First-principles data

monoclinic NpLiKCl5 (space group C2/c, monoclinic) by r2SCAN+rVV10 → theoretical band gap 1.79 eV
PbBiO2F (space group P21/m), (100) surface, 12.3 Å film by SevenNet-l3i5 (machine-learned potential) → surface energy 0.26 J/m²
monoclinic Mo2W3N5 (space group Cm, monoclinic) by PET-OMat-S (machine-learned potential) (remark: without LO-TO splitting) → highest zone-center phonon frequency 567 cm⁻¹
orthorhombic Cr2YTbO8 (space group F222, orthorhombic) by r2SCAN+U → volume 13.2 Å³ per atom
monoclinic MoSbOF9 (space group P21/c, monoclinic) by HSE06 → theoretical band gap 5.68 eV
rhombohedral Mn6HgO13 (space group R-3, rhombohedral) by r2SCAN+U (remark: the magnetic order is undecided) → net magnetic moment 0.90 μB per atom
cubic Sc2O3 (space group Ia-3), F on O's site next to a vacancy of O by HSE06 → metastable transition level above valence band (-2/-3) 5.56 eV, metastable transition level below conduction band (-2/-3) 0.14 eV
PrRu2B2 (space group Fddd) by r²SCAN (remark: metallic, and in good metals electrons carry most of the heat) → bulk over shear modulus 3.04, longitudinal sound speed 5.69 km/s, transverse sound speed 2.72 km/s, mean sound speed 3.06 km/s, Debye temperature 370 K, minimum lattice thermal conductivity 1.0 W/(m K)
triclinic Np2O3Cl4 (space group P-1, triclinic) by r2SCAN+rVV10 → hole mass (at 13° from [011]) 5.4 m_e, hole mass (at 14° from [101]) 36 m_e
monoclinic CuPbRbCl4 (space group P21/m, monoclinic) by r2SCAN+rVV10 → mean Bader basin volume (Rb) 27.6 Å³, mean Bader basin volume (Pb) 23.1 Å³, mean Bader basin volume (Cu) 13.4 Å³, mean Bader basin volume (Cl) 29.5 Å³
rhombohedral InKO2 (space group R-3m, rhombohedral) by r2SCANh → net magnetic moment 0.00 μB per atom
tetragonal Al9Cu2Ba (space group I41/amd, tetragonal) by r²SCAN → colour CIELAB (L*) 89, colour CIELAB (a*) 1, colour CIELAB (b*) 2, colour CIELAB (C*) 3
tetragonal Mg2KRbSb2 (space group P4mm, tetragonal) by r²SCAN → elastic constant C44 10.10 GPa, Poisson's ratio (Hill average) 0.242, longitudinal speed of sound in a polycrystal 3.514 km/s, transverse speed of sound in a polycrystal 2.049 km/s, elastic Debye temperature 210.6 K
rhombohedral Ag4CaSb2 (space group R-3m, rhombohedral) by r²SCAN → reflectance (450 nm) 46 %, reflectance (550 nm) 53 %, reflectance (633 nm) 54 %, reflectance (650 nm) 53 %
tetragonal Bi2Pd2ZrMg (space group I-42d, tetragonal), T/K = 300 by r²SCAN → cubic forces at classical thermal displacements percent of harmonic 17, four phonon percent of heat carrying phonons scattering 6, tunnelling percent of conductivity 2
half-Heusler SnNiTi by MACE-MPA-0 (a learned potential that was trained on PBE), at its own relaxed structure and not DFT's → formation energy -0.52 eV per atom
monoclinic NpCs2O2Cl4 (space group C2/m, monoclinic) by r2SCAN+rVV10 → electron density of states mass 9.4 m_e, effective density of conduction states at 300 K 7.3e+20 per cm³, distance to the next conduction band of its spin 0.01 eV, distance to the conduction bottom of the other spin 0.45 eV, hole density of states mass 26 m_e, effective density of valence states at 300 K 3.3e+21 per cm³
orthorhombic In2Sc3N5 (space group Immm, orthorhombic) by PBEsol → bulk modulus 200 GPa
c-In2O3, C_O–F_O by PBE0 → transition level above valence band (+3/+1) 2.79 eV, transition level above valence band (+1/-1) 2.91 eV
CaF2(111)–Fe(110) interface by r2SCAN+rVV10 (remark: this method failed a lab check: a work of adhesion's change between two substrates) → work of separation 0.490 J/m², work of adhesion (at most twice the metal's surface energy) 0.491 J/m², contact angle 146 degrees
Ca(111)/NbP(001) junction by r2SCAN+rVV10 → shortest distance across 3.10 Å
α-MoSi2 (space group I4/mmm), at 300 K by r²SCAN (remark: metallic, and in good metals electrons carry most of the heat; the lattice part leaves out scattering by electrons, so may be too high) → electronic thermal conductivity by Wiedemann Franz at 300 K 50 W/(m K), lattice thermal conductivity (a) 36 W/(m K), lattice thermal conductivity (b) 36 W/(m K), lattice thermal conductivity (c) 46 W/(m K) [experiment: thermal conductivity 50.2 W/(m K) (298 K), thermal conductivity 63 W/(m K) (293 K, heating-element material)]
Sr3YFeN4 (space group P21/m) by r²SCAN → volume 18.7 Å³ per atom
monoclinic Y6Sb2TeSe3 (space group C2/m, monoclinic) by r2SCAN+rVV10 (remark: metallic, and in good metals electrons carry most of the heat) → bulk over shear modulus 1.74, longitudinal sound speed 4.71 km/s, transverse sound speed 2.69 km/s, mean sound speed 2.99 km/s, Debye temperature 299 K, minimum lattice thermal conductivity 0.63 W/(m K)